{"formula": "ZnGa4Se5", "sg": "P3m1", "xc": "r2SCAN with independent particles and HSE06's gap", "spread in the absorption edge across light polarizations [eV]": 1.32, "electronic contribution to the relative permittivity at the independent-particle level": 7.35, "theoretical maximum solar cell efficiency for a film 500 nm thick [%]": 23.3, "α(589 nm) [per μm]": 1.46}